Zn3BeTe4 (P-43m) was studied in r²SCAN with spin-orbit coupling, where its spin-orbit split-off energy ΔSO (r2SCAN) equals 0.875 eV, its VBM spin splitting (r2SCAN) equals 0.000 meV, its conduction-band-edge spin splitting calculated with r²SCAN equals 1 meV, its r2SCAN Rashba coefficient αR at the CBM equals 0.01 eV Å and its valence-band-edge valley splitting calculated with r²SCAN equals 0.000 meV.
RbNbO3 (Pm-3m) was studied in r²SCAN with spin-orbit coupling, where its spin-orbit split-off energy ΔSO (r2SCAN) equals 0.018 eV, its VBM spin splitting (r2SCAN) equals 0.000 meV, its Rashba spin-orbit coupling strength at the top of the valence band in r2SCAN equals 0.00 eV Å, its conduction-band ΔSO (r2SCAN+SOC) equals 0.118 eV and its conduction-band-edge spin splitting calculated with r²SCAN equals 0.000 meV.